Calculated properties

formula  symmetry  method  result
La₂MgPdO₆  P2₁/c  r2SCAN+rVV10  total magnetic moment per atom 0.00 μB/atom
C9H14AgN3O5  P-1  r2SCAN+rVV10  n-type DOS effective mass 15 mₑ; effective density of states in the conduction band at 300 K 1.4e+21 cm⁻³; energy separation to the next conduction band 0.08 eV; effective hole mass 2.5 mₑ; hole DOS effective mass 3.8 mₑ; valence-band effective DOS at 300 K 1.9e+20 cm⁻³
TaW₄Mo₄  I4/mmm  LDA  E_f -0.07 eV/atom
CsTmO2  R-3m  GGA-PBEsol  E_f -2.48 eV/atom